Simulation summary

Q: What does r²SCAN give for Al4Ir4Ce (space group P4/nmm)?
A: The unit cell volume (18 atoms) is 290.7 Å³.

Q: What does rev-vdW-DF2 give for ordered In0.25Al0.75As0.25Sb0.75 (space group R3m)?
A: The unit cell volume (hexagonal axes) is 718.5 Å³ and the number of atoms in the cell is 24.

Task: estimate the r²SCAN result for CaPd3Cu2 (space group P6/mmm).
Answer: unit cell volume (Z = 1) 100.8 Å³

Q: What does r2SCAN+rVV10 give for PNS (space group I212121)?
A: The unit cell volume is 201.7 Å³ and the number of atoms in the cell is 12.

Q: What does mBEEF give for TiO (space group P-62m)?
A: The unit cell volume is 61.85 Å³ and the number of atoms in the cell is 6.

Q: What does PET-OMAD-S (machine-learned potential) give for In3AlN4 (space group Pm-3m)?
A: The unit cell volume is 93.52 Å³, the number of formula units Z is 1 and the volume per atom is 11.69 Å³.

Task: estimate the PBEsol result for Co3Si (space group I4/mmm).
Answer: unit cell volume (8 atoms) 83.54 Å³ and volume per atom 10.44 Å³

Q: What does PET-OMat-S (machine-learned potential) give for VTi3O8 (space group Pm)?
A: The unit cell volume (Z = 1) is 202.9 Å³ and the volume per atom is 16.91 Å³.

Q: What does CAM-B3LYP give for Hg6CdSeTe2S4 (space group Cm)?
A: The unit cell volume (Z = 2) is 813.5 Å³ and the volume per atom is 29.05 Å³.

Q: What does MACE-MPA-0 (machine-learned potential) give for ZnPbMg2S4 (space group P3m1)?
A: The unit cell volume is 200.9 Å³ and the number of atoms in the cell is 8.

Q: What does r2SCAN+U give for Ti3CrLa3O12 (space group Pm)?
A: The unit cell volume is 234.1 Å³ and the number of formula units Z is 1.

Q: What does PBEsol give for GeSiO4 (space group P2/c)?
A: The unit cell volume is 101.5 Å³ and the number of formula units Z is 2.